{"compound": "Hf3NbCN3", "space_group": "Pmmm", "method": "PBEsol+DMFT", "Sommerfeld coefficient γ [mJ/(mol K²)]": 6.152}
{"compound": "palladium(II) selenite (PdSeO3)", "space_group": "P2_1/m", "method": "r2SCAN+rVV10", "C_V at 50 K [J/(mol K)]": 18.5, "C_V at 100 K [J/(mol K)]": 41.5, "C_V at 200 K [J/(mol K)]": 74.0, "C_V at 298 K [J/(mol K)]": 93.5, "C_V at 600 K [J/(mol K)]": 114.5, "C_V at 1000 K [J/(mol K)]": 121.0}
{"compound": "Pd5Au2Sn", "space_group": "I4/mmm", "method": "r²SCAN", "convex hull distance ΔE_hull [meV per atom]": 0.0, "cohesive energy per atom [eV/atom]": 4.15, "density of states at the Fermi energy [per eV per atom]": 0.17, "γ_bare [mJ/(mol K²)]": 3.28, "ρ_calc [g cm⁻³]": 13.48, "DFT+SOC formation energy [eV/atom]": -0.322}
{"compound": "Y4AuC2", "space_group": "Cmcm", "method": "r²SCAN", "convex hull distance ΔE_hull [meV per atom]": 62, "cohesive energy per atom [eV/atom]": 5.54, "density of states at the Fermi energy [per eV per atom]": 0.47, "γ_bare [mJ/(mol K²)]": 7.70, "ρ_calc [g cm⁻³]": 6.55, "DFT+SOC formation energy [eV/atom]": -0.538}
{"compound": "LaSnSbO6", "space_group": "P312", "method": "r²SCAN", "lattice vibrational entropy at 50 K [J/(mol K)]": 14.4, "lattice vibrational entropy at 100 K [J/(mol K)]": 48.6, "lattice vibrational entropy at 200 K [J/(mol K)]": 118.8, "lattice vibrational entropy at 298 K [J/(mol K)]": 180.0, "lattice vibrational entropy at 600 K [J/(mol K)]": 314.1, "lattice vibrational entropy at 1000 K [J/(mol K)]": 423.0}
{"compound": "Ca3SF3", "space_group": "R-3", "method": "r²SCAN", "C_V at 50 K [J/(mol K)]": 23.8, "C_V at 100 K [J/(mol K)]": 82.6, "C_V at 200 K [J/(mol K)]": 140.0, "C_V at 298 K [J/(mol K)]": 157.5, "C_V at 600 K [J/(mol K)]": 170.1, "C_V at 1000 K [J/(mol K)]": 172.9}
{"compound": "PbTeF6", "space_group": "P2_1/c", "method": "r²SCAN", "C_V at 50 K [J/(mol K)]": 57.6, "C_V at 100 K [J/(mol K)]": 104.8, "C_V at 200 K [J/(mol K)]": 154.4, "C_V at 298 K [J/(mol K)]": 174.4, "C_V at 600 K [J/(mol K)]": 192.8, "C_V at 1000 K [J/(mol K)]": 196.8}
{"compound": "Sr3In2Al2", "space_group": "Immm", "method": "r²SCAN", "convex hull distance ΔE_hull [meV per atom]": 28, "cohesive energy per atom [eV/atom]": 2.90, "density of states at the Fermi energy [per eV per atom]": 0.61, "γ_bare [mJ/(mol K²)]": 10.15, "ρ_calc [g cm⁻³]": 3.97}
{"compound": "dititanium nitride (Ti2N)", "space_group": "P-3m1", "system": "on the lattice of Hf2N", "method": "PBEsol+DMFT", "Sommerfeld coefficient γ [mJ/(mol K²)]": 8.187}
{"compound": "NiScTeO6", "space_group": "P42nm", "method": "r2SCAN+U", "lattice vibrational entropy at 50 K [J/(mol K)]": 7.2, "lattice vibrational entropy at 100 K [J/(mol K)]": 30.6, "lattice vibrational entropy at 200 K [J/(mol K)]": 93.6, "lattice vibrational entropy at 298 K [J/(mol K)]": 152.1, "lattice vibrational entropy at 600 K [J/(mol K)]": 283.5, "lattice vibrational entropy at 1000 K [J/(mol K)]": 392.4}
{"compound": "Ba2In4Ga3Al", "space_group": "P-4m2", "method": "r²SCAN", "convex hull distance ΔE_hull [meV per atom]": 34, "cohesive energy per atom [eV/atom]": 3.04, "density of states at the Fermi energy [per eV per atom]": 0.23, "γ_bare [mJ/(mol K²)]": 5.4, "ρ_calc [g cm⁻³]": 6.12}
{"compound": "FeIr3", "space_group": "Pmmn", "method": "r²SCAN", "convex hull distance ΔE_hull [meV per atom]": 46, "cohesive energy per atom [eV/atom]": 6.58, "density of states at the Fermi energy [per eV per atom]": 0.70, "γ_bare [mJ/(mol K²)]": 6.60, "ρ_calc [g cm⁻³]": 19.1, "DFT+SOC formation energy [eV/atom]": -0.072, "experiment": "FeIr3 (chengdeite, Pm-3m): density = 19.3 g/cm³ (X-ray density)"}
{"compound": "Fe–Co–B metallic glass (43 at.% Fe, 36 at.% Co and 21 at.% B)", "method": "r²SCAN", "remark": "a learned potential made the glass", "vibrational entropy at room temperature [k_B per atom]": 2.93, "zero point energy E_ZP [meV per atom]": 49.8}
{"compound": "TaCo5Al4", "space_group": "P4/mmm", "method": "PBEsol+DMFT", "Sommerfeld coefficient γ [mJ/(mol K²)]": 10.81}
{"compound": "BaSr2Pt2", "space_group": "P4/mbm", "method": "r²SCAN", "convex hull distance ΔE_hull [meV per atom]": 70, "cohesive energy per atom [eV/atom]": 4.13, "density of states at the Fermi energy [per eV per atom]": 0.19, "γ_bare [mJ/(mol K²)]": 2.25, "ρ_calc [g cm⁻³]": 7.77, "DFT+SOC formation energy [eV/atom]": -0.681}
{"compound": "L12 zirconium trialuminide (ZrAl3)", "method": "PBEsol", "lowest optical phonon frequency at Γ (imaginary shown as negative) [cm-1]": 214.5, "mean coefficient of linear thermal expansion at room temperature [ppm/K]": 11.25, "mean Gruneisen parameter ⟨γ⟩ (300 K)": 1.652, "C_p at room temperature [J/(mol K)]": 92.16, "entropy at 298.15 K [J/(mol K)]": 100.16, "experiment": "ZrAl3 (tetragonal, I4/mmm): linear thermal expansion coefficient = 12.1 10⁻⁶/K"}